DFT results

| formula | space group | method | result |
|---|---|---|---|
| Li2CuSb | P63/mmc | r²SCAN | free path beyond which half of the heat is carried at 300 K by the Boltzmann equation in r2SCAN 35.9 nm; share of the heat-carrying phonons' scattering that is by four-phonon collisions in r2SCAN at 300 K 13 % |
| ordered Ga0.75Al0.25Bi | P-43m | r²SCAN | free path beyond which half of the heat is carried at 300 K by the Boltzmann equation in r2SCAN 696.0 nm; share of the heat-carrying phonons' scattering that is by four-phonon collisions at 300 K by the Boltzmann equation in r2SCAN 36.6 % |
| ZrSe5 | Cmcm | r2SCAN+rVV10 | free path beyond which half of the heat is carried at 300 K by the Boltzmann equation in r2SCAN 11.5 nm; share of the heat-carrying phonons' scattering that is by four-phonon collisions at 300 K by the Boltzmann equation in r2SCAN 12.0 % |